{"compound": "alpha-PbO2", "space_group": "Pbcn", "method": "r2SCAN meta-GGA", "compliances at 0 K (S11) [1/TPa]": 11.0, "compliances at 0 K (S22) [1/TPa]": 10.6, "compliances at 0 K (S33) [1/TPa]": 8.00, "compliances at 0 K (S12) [1/TPa]": -5.57, "compliances at 0 K (S13) [1/TPa]": -4.48, "compliances at 0 K (S23) [1/TPa]": -0.56}